When CuCdAlTe3 (Cm) is calculated with PET-MAD-S 1.6 (machine-learned potential), the unit cell volume is 357.4 Å³ and the number of atoms in the cell is 12.

We ran r²SCAN on K3Pr2AcO6 (C2/m) and found that its cell volume is 451.7 Å³, its number of atoms in the cell is 24 and its volume per atom is 18.82 Å³.

When Sn3Bi2Se3Te3 (C2/m) is calculated with GGA-PBEsol, the unit cell volume (Z = 2) is 663.0 Å³.

When TlSe-type TlInSe2 is calculated with PET-MAD-S 1.6 (machine-learned potential), the cell volume V is 462.1 Å³ and the number of atoms in the cell is 16.

We ran r²SCAN on KMnCl3 (Pnma) and found that its cell volume V is 488.6 Å³ and its number of atoms in the cell is 20.

We ran PET-OMat-S (machine-learned potential) on Ga3PSb2 (P3m1) and found that its conventional cell volume (Z = 1) is 161.4 Å³.

When Ba4PtPd (C2/m) is calculated with r2SCAN+rVV10, the unit cell volume is 537.8 Å³, the number of formula units Z is 2 and the volume per atom is 44.82 Å³.

We ran GGA-PBEsol on YSc2GaN4 (Cm) and found that its unit cell volume is 187.1 Å³ and its number of atoms in the cell is 16.

We ran r²SCAN on LuAu2 (I4/mmm) and found that its unit cell volume (6 atoms) is 118.7 Å³.

We ran r2SCAN+rVV10 on Sr3Sn2O7 (Cmcm) and found that its volume of the conventional unit cell (Z = 4) is 675.4 Å³ and its volume per atom is 14.07 Å³.

We ran r2SCAN+rVV10 on Mg2Ga2Te2S3 (P-3m1) and found that its unit cell volume (Z = 1) is 215.0 Å³ and its volume per atom is 23.89 Å³.

When Mn3PtAs (P-4m2) is calculated with SevenNet-0 (machine-learned potential), the unit cell volume is 88.91 Å³, the number of atoms in the cell is 5 and the volume per atom is 17.78 Å³.

We ran vdW-DF-C09 on SrCa3O4 (Pm-3m) and found that its cell volume V (8 atoms) is 116.3 Å³.

We ran r2SCAN+rVV10 on P (Im-3m) and found that its volume of the conventional unit cell (2 atoms) is 28.38 Å³.

When Zn2Ga2Sn2Bi5Sb (C2) is calculated with HSE, the unit cell volume is 802.2 Å³ and the number of atoms in the cell is 24.

We ran MACE-MPA-0 (machine-learned potential) on TaCoPtAl (F-43m) and found that its volume of the conventional unit cell (Z = 4) is 233.4 Å³.

We ran GGA-PBE on wurtzite CdS (P6_3mc) and found that its unit-cell volume is 103.7 Å³ and its number of atoms in the cell is 4.

We ran GFN1-xTB (tight binding) on InGa2Al3P6 (R3) and found that its unit cell volume (hexagonal axes, 36 atoms) is 807.3 Å³.

When SrSbSe2F (P4/nmm) is calculated with r2SCAN+rVV10, the unit cell volume is 238.6 Å³ and the number of formula units Z is 2.

When MgCdB4H16 (Cmm2) is calculated with PET-OMat-S+D3(BJ) (machine-learned potential), the unit cell volume is 386.1 Å³ and the number of formula units Z is 2.

When Hf3SnN2 (P-6m2) is calculated with r²SCAN, the unit cell volume (Z = 1) is 89.10 Å³ and the volume per atom is 14.85 Å³.

When TaW2MoSi8 (Pmmm) is calculated with PET-OMat-S (machine-learned potential), the unit-cell volume is 166.9 Å³ and the number of atoms in the cell is 12.

When CoNiGeSi (P2_1) is calculated with GGA-PBE, the unit cell volume (8 atoms) is 95.80 Å³.

When Sr3Se2I2 (C2/m) is calculated with r2SCAN+rVV10, the cell volume is 527.8 Å³, the number of atoms in the cell is 14 and the volume per atom is 37.70 Å³.